First-principles data

Calculations on FeSn2 (I4/mcm) (double counting: fixed, bands: pbesol, kelvin: 600) with PBEsol+DMFT at 600 K with a fixed double counting yield a magnetic-ion share of the DMFT DOS at the gap edge where that share is smaller (0 if gapless or if a wide band sets the gap) of 0.00 % and a DMFT average long-lived local moment per Fe atom of 1.44 Bohr magnetons.

Calculations on Fe1 Ni2 (Immm, no. 71) (double counting: fixed, kelvin: 600) with r²SCAN+DMFT at 600 K with a fixed double counting yield a magnetic-ion share of the DMFT DOS at the gap edge where that share is smaller (0 if gapless or if a wide band sets the gap) of 0.00 %.

With PBEsol+DMFT at 600 K with U = 5.8 eV and J = 0.8 eV, we obtain for Al2 As2 O17 Sr7 Ti4 V2 (I4/mmm, no. 139) (u: 5.8, j: 0.8, double counting: following, bands: pbesol, kelvin: 600) a magnetic-ion share of the DMFT DOS at the gap edge where that share is smaller (0 if gapless or if a wide band sets the gap) of 0.00 %.

Calculations on Co1 Cr1 Si1 (Pnma, no. 62) (double counting: fixed, bands: pbesol, kelvin: 600) with PBEsol+DMFT at 600 K with a fixed double counting yield a magnetic-ion share of the DMFT DOS at the gap edge where that share is smaller (0 if gapless or if a wide band sets the gap) of 0.00 %.

Calculations on N4 Ti1 W3 (Pm-3m, no. 221) with PBEsol+DMFT at 600 K yield a magnetic-ion share of the DMFT DOS at the gap edge where that share is smaller (0 if gapless or if a wide band sets the gap) of 0.00 %.

With PBEsol+DMFT at 600 K with a fixed double counting, we obtain for Fe1 P3 Si2 (Imm2, no. 44) (double counting: fixed, bands: pbesol, kelvin: 600) a magnetic-ion share of the DMFT DOS at the gap edge where that share is smaller (0 if gapless or if a wide band sets the gap) of 0.00 %.

With PBEsol+DMFT at 600 K, we obtain for AcNb4O6 (P4/mmm) a magnetic-ion share of the DMFT DOS at the gap edge where that share is smaller (0 if gapless or if a wide band sets the gap) of 0.00 %.

With r²SCAN+DMFT at 600 K, we obtain for CrNb6O7 (R-3) (double counting: following, bands: r2scan, kelvin: 600) a magnetic-ion share of the DMFT DOS at the gap edge where that share is smaller (0 if gapless or if a wide band sets the gap) of 0.00 %.

With r²SCAN+DMFT at 600 K with a fixed double counting, we obtain for Co3Ga2 (P4/mmm) a magnetic-ion share of the DMFT DOS at the gap edge where that share is smaller (0 if gapless or if a wide band sets the gap) of 0.00 %.

Calculations on NbCrMnGaC2 (P-6m2) (double counting: fixed, bands: r2scan, kelvin: 600) with r²SCAN+DMFT at 600 K with a fixed double counting yield a magnetic-ion share of the DMFT DOS at the gap edge where that share is smaller (0 if gapless or if a wide band sets the gap) of 0.00 %.

With PBEsol+DMFT at 300 K with a fixed double counting, we obtain for Co1 Cu3 Ni1 (R3m, no. 160) (double counting: fixed, bands: pbesol, kelvin: 300) a magnetic-ion share of the DMFT DOS at the gap edge where that share is smaller (0 if gapless or if a wide band sets the gap) of 0.00 %.

Calculations on Mn2Pt2AlSi (P21/m) (double counting: fixed, kelvin: 600) with r²SCAN+DMFT at 600 K with a fixed double counting yield a magnetic-ion share of the DMFT DOS at the gap edge where that share is smaller (0 if gapless or if a wide band sets the gap) of 0.00 %.